Computed values

- SrZr3N4 (I4/mmm): DFT (r2SCAN) net magnetic moment 0.00 μB per formula unit
- tetragonal Al2Co4NbTa (P4/mmm): PBEsol+SOC (remark: another spin order may be lower) magnetic moment 3.92 μB per formula unit
- orthorhombic CoFeP (Pnma): revTPSS total magnetic moment 2.02 μB per formula unit
- cubic In2EuO4 (Fd-3m): r²SCAN+rVV10 magnetic moment per formula unit 0.00 μB
- cubic Al2Fe21B6 (Fm-3m): DFT (r2SCAN) magnetic moment per formula unit 49.93 μB
- tetragonal ZrCaLi2F8 (I-4): hybrid DFT (HSE06) magnetic moment per formula unit 0.00 μB
- rhombohedral Y5Ca3As4 (R-3m): DFT (PBEsol) magnetic moment per formula unit 0.00 μB
- orthorhombic Ni4RhFe (Amm2): DFT (r2SCAN) net moment per formula unit 6.84 μB
- NaCl-type rhodium monohydride: DFT (r2SCAN) total spin moment 0.7 μB per formula unit
- Mg8Hg3ZrS12 (P1): DFT (r2SCAN) magnetic moment per formula unit 0.00 μB
- Mn2Ni2PdCu (I4/mmm): DFT (r2SCAN) (remark: another spin order may be lower) net magnetisation per formula unit 9.48 μ_B
- cubic ZnAl2Se4 (zinc aluminum selenide) (Fd-3m): r²SCAN+rVV10 magnetic moment 0.00 μB/formula unit
- Mg2ZnN2 (I4/mmm): DFT (r2SCAN) net moment 0.00 μB/formula unit
- cubic AuCaSb (F-43m): DFT (r2SCAN) magnetic moment 0.00 μB per formula unit
- orthorhombic RuMnSrAs2 (F222): DFT-LDA (remark: not the ground state) magnetic moment per formula unit 0.00 μB
- YMn2PN (Cmcm): PBEsol+SOC (remark: other calculations of this phase find no net moment) net magnetisation per formula unit 3.22 μ_B
- tetragonal Zn6NiMn (P4/mmm): rev-vdW-DF2 (remark: other calculations of this phase find no net moment) total spin moment per formula unit 2.75 μB
- cubic IrMn3 (Pm-3n): DFT (r2SCAN) (remark: not the ground state) net magnetic moment 12.08 μB/formula unit
- SrTiF6 (Fm-3m): DFT (r2SCAN) net moment 0.00 μB/formula unit
- trigonal Bi4La5KTe2 (P-3m1): optB86b-vdW total magnetic moment 0.00 μB per formula unit
- monoclinic Ag2CuSe2O6 (C2/m): r²SCAN+U+rVV10 total magnetic moment per formula unit 1.00 μB
- trigonal NbTiCrN3 (P-3m1): DFT-LDA (remark: another spin order may be lower) magnetic moment 1.98 μB/formula unit
- MgB2N2 (R-3m): hybrid DFT (HSE06) total spin moment 0.00 μB/formula unit
- Sr2VO3Cl (P4/nmm): r²SCAN+U+rVV10 net magnetic moment 0.00 μB per formula unit